Task: estimate the r²SCAN result for α-Ba2ZrF8.
Answer: phonon cutoff frequency 533 1/cm, frequency of the highest longitudinal optical (LO) mode at the Γ point 532 1/cm, average phonon frequency ⟨ω⟩ 245 1/cm, first-moment Debye temperature 470 K, max. phononic bandgap width 0 1/cm and vibrational energy at 0 K 45.6 meV atom⁻¹

Task: estimate the GGA-PBEsol result for rhombohedral BaCaPdCd (R3m).
Answer: bulk modulus B_0 27 GPa

Q: What does r²SCAN give for TiP2O7 (P21/c)?
A: The average atomic basin volume of titanium from Bader analysis is 6.8 Å³, the average atomic basin volume of phosphorus from Bader analysis is 2.8 Å³ and the average atomic basin volume of oxygen from Bader analysis is 15.9 Å³.

Q: What does HSE give for triclinic SrLa2Co3O9 (P-1)?
A: The calculated min. direct gap is 1.52 eV.

Task: estimate the r²SCAN result for an YIr2/diamond(111) Schottky contact.
Answer: areal energy density of the interface 3.75 J m⁻²

Task: estimate the r2SCAN+rVV10 result for orthorhombic In4GeS3 (Pmmn).
Answer: ħω_p 3.64 eV, Fermi velocity v_F (rms) 8.11 ×10⁵ m/s, figure of merit ρ_0λ 31.2 ×10⁻¹⁶ Ω m², minimum plasma frequency 2.43 eV, plasma frequency along the direction where it is highest 5.05 eV and figure of merit ρλ along the optimal transport axis 16.6 ×10⁻¹⁶ Ω m²

Q: What does MACE-MPA-0 (machine-learned potential) give for Zr2MoCu (P4/mmm)?
A: The bulk modulus B_0 is 118 GPa.

Q: What does r²SCAN give for monoclinic Ag3SnCl2F6 (C2/m)?
A: The density of states at the Fermi level with spin-orbit coupling is 0.32 per eV per atom.

Q: What does GFN1-xTB (tight binding) give for trigonal Pb5HgSe3Te3 (P3m1)?
A: The softest optical mode frequency at q = 0 (negative if unstable) is 36.42 1/cm.

Task: estimate the r²SCAN result for cubic Cu(NH3)Cl (I213).
Answer: non-SOC r2SCAN band gap 2.51 eV

Task: estimate the r²SCAN result for Nd3SbO7 (Cmcm).
Answer: valence-band separation E_v1 − E_v2 0.03 eV

Task: estimate the r²SCAN result for monoclinic MnVS3 (P21/m).
Answer: principal component of the electric field gradient at the manganese site -0.20 ×10²¹ V/m², EFG asymmetry parameter η at the Mn site 0.37, magnitude of C_Q(Mn) 1.63 MHz, highest-frequency Mn NQR line 0.475 MHz, principal component of the electric field gradient at the vanadium site 2.00 ×10²¹ V/m² and EFG asymmetry parameter η at the V site 0.57

Q: What does r²SCAN give for orthorhombic MnCoAlB2 (Amm2)?
A: The mean Bader effective charge Q_B of Mn is 0.18 e, the mean Bader effective charge Q_B of Co is -0.28 e, the mean Bader effective charge Q_B of Al is 1.78 e and the mean Bader effective charge Q_B of B is -0.84 e.

Task: estimate the r²SCAN result for orthorhombic Mn3Ir4Al (Pmmm).
Answer: Fermi-level DOS projected onto Mn 3d orbitals (per eV per Mn atom) 0.41, Fermi-level DOS projected onto Ir 5d orbitals (per eV per Ir atom) 0.54 and Fermi-level DOS projected onto Al 3p orbitals (per eV per Al atom) 0.044

Task: estimate the r2SCAN+rVV10 result for orthorhombic BaGeSe3 (Cmce).
Answer: average Ba vibrational frequency ω_av 69 1/cm, average Ge vibrational frequency ω_av 201 1/cm and average Se vibrational frequency ω_av 129 1/cm

Task: estimate the r²SCAN result for monoclinic PaGeO4Br (C2/m).
Answer: convex hull distance ΔE_hull 64 meV atom⁻¹, cohesive energy 5.86 eV/atom, theoretical density 6.41 g cm⁻³ and E_form (SOC) -2.591 eV/atom

Task: estimate the LDA result for a (100) slab of tetragonal Y2Sb (P4/nmm) (8.8 Å thin film) (remark: doubtful: it includes the strain energy of another functional's geometry).
Answer: surface energy per unit area 1.23 J m⁻²

Q: What does r²SCAN give for tetragonal Ta2CrB2 (P4/mbm)?
A: The absorptive part ε_2 of the interband dielectric function averaged from 800 to 2500 nm is 45.

Task: estimate the HSE result for the C_{O} defect in non-crystalline zirconium-oxygen (33.3 at.% Zr and 66.7 at.% O) (⟨…⟩ over sites) (remark: this method missed its lab check; a learned potential made the glass).
Answer: vertical charge transition level above the VBM, charge -2 to -1 1.92 eV and energy separation from the vertical -2 → -1 level up to the conduction band edge 3.29 eV

Q: What does r²SCAN give for trigonal Sr2CaO3 (P-3m1)?
A: The magnitude of C_Q(Ca) is 1.40 MHz and the highest-frequency Ca NQR line is 0.300 MHz.

Q: What does HSE12s give for a (100) slab of tetragonal CaMnFeGe2 (I-4m2) (3.9 Å thin film) (remark: doubtful: it includes the strain energy of another functional's geometry)?
A: The surface energy per unit area is 1.13 J m⁻².

Q: What does HISS give for cubic Ce3AlN (Pm-3m)?
A: The electronic density of states near the Fermi level (within about 0.2 eV) is 0.323 states/eV per atom, the spin polarization ratio near the Fermi energy is 1.02 % and the largest on-site spin moment is 0.972 μ_B.

Q: What does r2SCAN with spin–orbit coupling give for monoclinic C6H8FeKN3O10 (P2/c)?
A: The magnetocrystalline anisotropy K is 0.30 MJ/m³ and the E_MAE is 0.56 meV per magnetic atom.

Task: estimate the r2SCAN+rVV10 result for monoclinic Sr6Bi2PN (P21/c).
Answer: convex hull distance ΔE_hull 36 meV atom⁻¹, cohesive energy 3.64 eV/atom, theoretical density 5.07 g cm⁻³ and E_form (SOC) -1.117 eV/atom

Q: What does r²SCAN give for a configurationally random alloy of Sr(Ru0.75As0.25)2O6 (P-31m)?
A: The average magnitude of the local Ru spin moment (atomic spheres) is 1.44 μ_B.

Task: estimate the r2SCAN+rVV10 result for trigonal TaSeS (P-3m1).
Answer: principal component of the electric field gradient at the sulfur site -2.60 ×10²¹ V/m², EFG asymmetry parameter η at the S site 0.00, magnitude of C_Q(S) 4.37 MHz and highest-frequency S NQR line 2.18 MHz

Q: What does r2SCAN+U give for perovskite MnVO3 (Pnma)?
A: The mean Bader effective charge Q_B of Mn is 1.57 e, the mean Bader effective charge Q_B of V is 2.20 e and the mean Bader effective charge Q_B of O is -1.26 e.

Task: estimate the r²SCAN result for tetragonal Sr5Ge3 (I4/mcm).
Answer: interband part of Im ε(ω) at a photon energy of 3 eV 12 and interband part of Im ε(ω) at a photon energy of 5 eV 5.4

Q: What does r2SCAN+rVV10 give for F-43m AlSb(111)A on R-3m SnSb2Te4(0001), fit 2?
A: The work of separation per unit area is 0.489 J m⁻², the closest atomic contact across the interface is 2.81 Å and the interface dipole is 0.0959 eV.

Q: What does r2SCAN+rVV10 give for orthorhombic CsCeCoSe3 (Cmcm)?
A: The Co–Se nearest-neighbor distance is 2.41 Å, the Ce–Se nearest-neighbor distance is 2.89 Å and the Cs–Se nearest-neighbor distance is 3.58 Å.

Task: estimate the HSE result for a (110) slab of cubic strontium manganite (Pm-3m) (outermost layer a half layer of O, subsurface SrMnO, from the bulk band edges).
Answer: valence band maximum below the vacuum level 7.28 eV

Task: estimate the r²SCAN result for orthorhombic Sr4Cu3Al (Pmm2).
Answer: Fermi-level DOS projected onto Sr 4d orbitals (per eV per Sr atom) 0.72, Fermi-level DOS projected onto Cu 3d orbitals (per eV per Cu atom) 0.072 and Fermi-level DOS projected onto Al 3p orbitals (per eV per Al atom) 1.06